Simulation summary

Formula	Space group	Functional	Remark	Result
Zn5CdSe6	P3m1	PW91	-	volume of the unit cell 298.8 Å³; number of atoms in the cell 12
K3AgP2O8	C2/m	r2SCAN meta-GGA	-	volume of the unit cell (Z = 2) 398.7 Å³
Li3ClIBr	Cc	PET-OMAD-S (machine-learned potential)	-	volume of the unit cell (Z = 4) 601.1 Å³
Ga2Y	P6/mmm	vdW-DF-C09	-	volume of the unit cell 61.12 Å³; number of atoms in the cell 3
ScCsS2	P6_3/mmc	DFT-LDA	-	volume of the unit cell (8 atoms) 192.4 Å³
Cu3CdS4	P3m1	PET-OMat-S (machine-learned potential)	-	volume of the unit cell (Z = 1) 155.7 Å³; volume per atom 19.47 Å³
Ga3InPSb3	Cm	DFT-LDA	-	volume of the unit cell 354.1 Å³; number of atoms in the cell 16; volume per atom 22.13 Å³
WAs	Pnma	DFT (PBEsol)	-	volume of the unit cell (8 atoms) 128.0 Å³; volume per atom 15.99 Å³
CrB-type nickel monoboride	-	r2SCAN meta-GGA	-	volume of the unit cell (8 atoms) 63.20 Å³
NaRbHI	P4mm	AM05	-	volume of the unit cell (Z = 1) 138.8 Å³
Cd5Se3Te2	R3m	N12	-	volume of the unit cell (hexagonal axes) 926.7 Å³; number of formula units Z 3
Zn8Hg	I4/mmm	r2SCAN+SOC	-	volume of the unit cell 274.6 Å³; number of formula units Z 2
Zn4YCa	Immm	DFT (PBEsol)	-	volume of the unit cell 239.0 Å³; number of atoms in the cell 12
RhCuAl3	I4mm	DFT (PBEsol)	-	volume of the unit cell (10 atoms) 136.9 Å³
ordered InSb0.75P0.25	P-43m	r2SCAN+D3(BJ)	-	volume of the unit cell (8 atoms) 257.2 Å³; volume per atom 32.15 Å³
Ga3Se2S	C2/m	r2SCAN+rVV10	-	volume of the unit cell 577.0 Å³; number of atoms in the cell 24
VCr4Ga2Ge2C3	R3m	DFT-LDA	-	volume of the unit cell (hexagonal axes, 36 atoms) 407.5 Å³; volume per atom 11.32 Å³
gold(III) chloride	P2_1/c	AM05	it relaxed far from the starting structure	volume of the unit cell 1109 Å³; number of atoms in the cell 16
Rb3ClBr2	P-3m1	HSEsol+SOC	-	volume of the unit cell (Z = 1) 229.9 Å³
Au2BaP4	I4/mmm	DFT (PBEsol)	-	volume of the unit cell 297.0 Å³; number of formula units Z 2; volume per atom 21.21 Å³
Ni3PtPdCo3	Fmmm	DFT (PBEsol)	-	volume of the unit cell 744.4 Å³; number of atoms in the cell 64
NbTaAgLiO6	R3	DFT (PBEsol)	-	volume of the unit cell (hexagonal axes) 343.6 Å³; number of atoms in the cell 30
InNbTi	I4mm	HSE03	-	volume of the unit cell (Z = 2) 112.2 Å³
PdMgCa	Pnma	r2SCAN+rVV10	-	volume of the unit cell 264.8 Å³; number of atoms in the cell 12; volume per atom 22.07 Å³
SnPbAg2Te4	I-4	DFT (PBE)	-	volume of the unit cell (16 atoms) 615.5 Å³; volume per atom 38.47 Å³
GaAl3P4	P3m1	GFN1-xTB (tight binding)	-	volume of the unit cell 173.4 Å³; number of formula units Z 1
RhCoNaF6	P312	PET-OMat-S (machine-learned potential)	-	volume of the unit cell (Z = 1) 123.8 Å³
D019 ZrNi3	P63/mmc	r2SCAN meta-GGA	-	volume of the unit cell (Z = 2) 102.6 Å³
Mg2ZnP2	P3m1	DFT (PBEsol)	-	volume of the unit cell (5 atoms) 89.89 Å³
MgCaGe	F-43m	DFT (PBEsol)	-	volume of the unit cell (Z = 4) 302.2 Å³; volume per atom 25.18 Å³
C5H5FIN	P2_1/m	HSE06+D3	-	volume of the unit cell (Z = 2) 362.6 Å³
aluminum chloride	Fddd	r2SCAN meta-GGA	-	volume of the unit cell (64 atoms) 1431 Å³